Computed values

Crystal & Space group & Method & Result \\
\hline
LaIrPF & P4/nmm & DFT (r2SCAN) & E_above_hull 32 meV atom⁻¹; atomization energy per atom 6.12 eV atom⁻¹; D(E_F) 0.08 per eV per atom; band-structure Sommerfeld coefficient γ_band 0.80 mJ/(mol K²); crystal density 9.32 g/cc; ΔE_f with SOC -2.285 eV atom⁻¹ \\
Ag3In & P6_3/mmc & DFT (r2SCAN) & E_above_hull 0.0 meV atom⁻¹; atomization energy per atom 2.81 eV atom⁻¹; D(E_F) 0.31 per eV per atom; band-structure Sommerfeld coefficient γ_band 2.92 mJ/(mol K²); crystal density 9.92 g/cc \\
Li14Cr2N8H & P-3 & DFT (r2SCAN) & E_above_hull 0.0 meV atom⁻¹; atomization energy per atom 3.53 eV atom⁻¹; D(E_F) 0.35 per eV per atom; band-structure Sommerfeld coefficient γ_band 20.5 mJ/(mol K²); crystal density 2.19 g/cc \\
HfCoPd2 & P4/mmm & DFT (r2SCAN) & E_above_hull 134 meV atom⁻¹; atomization energy per atom 5.36 eV atom⁻¹; D(E_F) 0.32 per eV per atom; band-structure Sommerfeld coefficient γ_band 3.04 mJ/(mol K²); crystal density 12.55 g/cc; ΔE_f with SOC -0.536 eV atom⁻¹ \\
Pt3Cu6Au & P2_1/m & DFT (r2SCAN) & E_above_hull 12 meV atom⁻¹; atomization energy per atom 4.52 eV atom⁻¹; D(E_F) 0.34 per eV per atom; band-structure Sommerfeld coefficient γ_band 7.9 mJ/(mol K²); crystal density 14.52 g/cc; ΔE_f with SOC -0.134 eV atom⁻¹ \\
W3Cr4 & I4/mmm & DFT (r2SCAN) & E_above_hull 185 meV atom⁻¹; atomization energy per atom 5.22 eV atom⁻¹; D(E_F) 0.23 per eV per atom; band-structure Sommerfeld coefficient γ_band 3.85 mJ/(mol K²); crystal density 12.97 g/cc; ΔE_f with SOC 0.193 eV atom⁻¹ \\
Ba8InSn2 & C2/m & DFT (r2SCAN) & E_above_hull 38 meV atom⁻¹; atomization energy per atom 2.80 eV atom⁻¹; D(E_F) 0.32 per eV per atom; band-structure Sommerfeld coefficient γ_band 8.4 mJ/(mol K²); crystal density 4.64 g/cc; ΔE_f with SOC -0.511 eV atom⁻¹ \\
AgRh4Te8 & F-43m & r2SCAN+rVV10 & E_above_hull 71 meV atom⁻¹; atomization energy per atom 3.95 eV atom⁻¹; D(E_F) 0.57 per eV per atom; band-structure Sommerfeld coefficient γ_band 17.6 mJ/(mol K²); crystal density 7.49 g/cc; ΔE_f with SOC -0.374 eV atom⁻¹ \\